Simulation summary

Formula, Space group, System, Theory, Remark, γ_surf [J/m2]
tetragonal SrAuCuSi2(100) surface, I-4m2, 8.5 Å film, DFT (LDA), doubtful: it includes the strain energy of another functional's geometry, 1.19
orthorhombic Ba6Bi3O(111) surface, Cmc21, -, r2SCAN+rVV10, -, 0.43
cubic Sr3Ta4O12(310) surface, Im-3m, -, DFT-r2SCAN, -, 1.27
Pt2Mo-type MoNi2(110) surface, Immm, no spin, DFT-r2SCAN, -, 2.47
tetragonal NaAg4Ga2(100) surface, I4/mmm, -, DFT-r2SCAN, -, 0.77
cubic NaCu6O8(110) surface, Fm-3m, -, DFT-r2SCAN, -, 0.81
wurtsalt ZnZrN2(10-12) surface, -, -, DFT-r2SCAN, -, 1.42
hexagonal YbHg2(11-20) surface, P6/mmm, 9.7 Å film, GAM, doubtful: it includes the strain energy of another functional's geometry, 0.32
orthorhombic TbRhGe(201) surface, Pnma, -, DFT-r2SCAN, -, 1.43
fcc calcium metal(100) surface, Fm-3m, "outermost layer Ca, subsurface Ca", DFT-r2SCAN, -, 0.49
tetragonal Ba2PdGa7(103) surface, P-4m2, -, DFT-r2SCAN, -, 0.77
rhombohedral Pb3SnS3Se(11-20) surface, R3m, 6.3 Å film, PET-OMAD-S (machine-learned potential), doubtful: the cell's symmetry or starting geometry may have kept it from a lower structure, 0.54